DFT results

1. PdNiIn2Bi (P3m1), +2.25% equibiaxial strain in (10-10): r²SCAN c-axis length 6.064 angstrom, calculated density 9.531 g/cc, average distance from each atom to its closest neighbor 2.736 angstrom, shortest In–neighbor distance in the first coordination shell 2.703 angstrom, maximum first-shell bond length around indium 3.338 angstrom, strain perpendicular to the (10-10) plane -2.678 %